| Formula | Space group | Theory | Result |
|---|---|---|---|
| Ti2GeSi3 | Pmmn | r2SCAN meta-GGA | unit cell volume 175.8 Å³; number of formula units Z 2 |
| tetragonal Na3TaS4 | I-42m | GGA-PBEsol | unit cell volume (Z = 2) 446.8 Å³ |
| fluorite-type LaH2 | - | SevenNet-l3i5 (machine-learned potential) | unit cell volume 180.8 Å³; number of atoms in the cell 12 |
| tetragonal LuRu2B2 | I4/mmm | r2SCAN meta-GGA | unit cell volume 142.5 Å³; number of formula units Z 2 |
| CaTaO3 | Pm-3m | GGA-PBEsol | unit cell volume 63.36 Å³; number of formula units Z 1 |
| tetragonal BSi2P | I-42d | GGA-PBEsol | unit cell volume (Z = 4) 241.2 Å³ |
| orthorhombic ordered TaAs0.5P0.5 | Imm2 | BEEF-vdW | unit cell volume (8 atoms) 134.0 Å³ |
| tetragonal Ag2HgF4 | P43212 | r2SCAN+rVV10 | unit cell volume 396.8 Å³; number of formula units Z 4 |
| tetragonal CaMnCl4 | I41/a | r2SCAN+U | unit cell volume (Z = 4) 585.6 Å³ |
| Sc4SnSe3 | Cmmm | HISS | unit cell volume 343.3 Å³; number of formula units Z 2 |
| orthorhombic CaZnAsI | Pmm2 | MACE-MPA-0 (machine-learned potential) | unit cell volume (4 atoms) 139.5 Å³; volume per atom 34.86 Å³ |
| rhombohedral TiNbN2 | R-3m | PET-OMAD-S (machine-learned potential) | unit cell volume (hexagonal axes, Z = 3) 118.9 Å³; volume per atom 9.910 Å³ |
| Sc3NiAl3Sn2 | P-62m | r2SCAN meta-GGA | unit cell volume 171.3 Å³; number of formula units Z 1 |
| tetragonal La2Mn3ZnGe4 | P-4m2 | r2SCAN meta-GGA | unit cell volume 196.9 Å³; number of atoms in the cell 10 |
| cubic VO | - | B3LYP | unit cell volume (Z = 4) 81.52 Å³ |
| orthorhombic GaAlB2As4 | Amm2 | GGA-PBEsol | unit cell volume 285.8 Å³; number of formula units Z 2 |
| orthorhombic Ta3V2Pd | Cmmm | r2SCAN meta-GGA | unit cell volume (Z = 2) 191.0 Å³ |
| Bi2Sb4Te9 | C2/m | PBE+D3(BJ) | unit cell volume (30 atoms) 966.2 Å³; volume per atom 32.21 Å³ |
| MgPdAl2 | Cmcm | r2SCAN meta-GGA | unit cell volume (16 atoms) 274.1 Å³ |
| tetragonal CaSO4 | I41/a | r2SCAN meta-GGA | unit cell volume (24 atoms) 273.6 Å³ |
| rhombohedral RhBO3 | R-3c | r2SCAN meta-GGA | unit cell volume (hexagonal axes) 271.0 Å³; number of formula units Z 6 |
| orthorhombic RaGdCuTe3 | Cmcm | r2SCAN+rVV10 | unit cell volume 773.8 Å³; number of atoms in the cell 24 |
| monoclinic VMoSi4 | C2/m | PET-OMat-S (machine-learned potential) | unit cell volume 158.8 Å³; number of formula units Z 2; volume per atom 13.23 Å³ |
| monoclinic K2LuInO4 | P2/m | r2SCAN meta-GGA | unit cell volume (8 atoms) 119.0 Å³ |